At the PBEsol+SOC level, RbNdS2 (R-3m) shows a largest spin moment on one atom of 2.834 μB and a largest orbital moment on one atom, in size of 1.864 μB.

According to HSE12, AlB2 (P6/mmm) has a computed band gap of 0.0 eV.

According to r²SCAN, Ba2HfIrO6 (R-3m) has a field gradient's asymmetry (Hf) of 0.00.

At the Boltzmann equation in r2SCAN+rVV10 level, rhombohedral C60 polymer (C) (R-3m) shows a share of the lattice thermal conductivity that is tunnelling between modes at 300 K by the Boltzmann equation in r2SCAN of 0.20 %, a mean width of the phonons, as a share of their frequency, at 300 K by the Boltzmann equation in r2SCAN of 0.13 % and a mean lattice thermal conductivity at 300 K by the Boltzmann equation in r2SCAN of 143.40 W/(m K). Experiment gives C (diamond, Fd-3m) a thermal conductivity of 2000 W/(m K).

According to rMS-RPBEl, P incorporated on the O sublattice (PO) in Ba2LaTaO6 (R-3) (on 1 of 18 sublattice sites) has a net spin moment of the cell of 1 μB and a largest spin moment on one atom of 0.322 μB.

At the DD-RSH-CAM level, Li incorporated on the Sr sublattice (LiSr) in SrZn2O3 (Immm) (remark: further charges may be stable) shows a transition level above valence band (+1/-1) of 0.96 eV and a transition level below conduction band (+1/-1) of 3.42 eV.

At the r2SCAN+rVV10 level, RbKNaBP2 (C2/m) shows an energy above hull of 0.0 meV/atom, a cohesive energy of 3.24 eV/atom and a density of 2.22 g/cm³.

At the r2SCAN+rVV10 level, Ba2La2Se5 (Cmce) (at 300 K) shows a cubic forces at classical thermal displacements percent of harmonic of 17, a four phonon percent of heat carrying phonons scattering of 7 and a tunnelling percent of conductivity of 15.